DFT results

[DFT (r2SCAN)] BaSr2Si6N2O12 (P-3): volume of the unit cell (23 atoms) = 301.0 Å³
[DFT (r2SCAN)] tetragonal RbF2 (I4/mmm, no. 139): volume of the unit cell (Z = 4) = 237.0 Å³
[DFT-PBEsol] hexagonal Ni2SmSi3 (P6/mmm, no. 191): volume of the unit cell = 85.02 Å³, number of formula units Z = 1
[SevenNet-0 (machine-learned potential)] tetragonal V3Pb4O10 (I4/mmm, no. 139): volume of the unit cell = 450.9 Å³, number of formula units Z = 2
[optB88-vdW] rutile-type SiO2: volume of the unit cell (6 atoms) = 47.65 Å³
[hybrid DFT (HSE06)] LaHfTaO6 (Pna21): volume of the unit cell = 480.6 Å³, number of atoms in the cell = 36
[PET-OMat-S+D3(BJ) (machine-learned potential)] orthorhombic ordered Mg0.5Hg0.5S (Pmc21, no. 26): volume of the unit cell = 192.0 Å³, number of atoms in the cell = 8, volume per atom = 24.00 Å³
[SevenNet-l3i5 (machine-learned potential)] orthorhombic SnSiO4 (C2221, no. 20): volume of the unit cell = 420.1 Å³, number of formula units Z = 4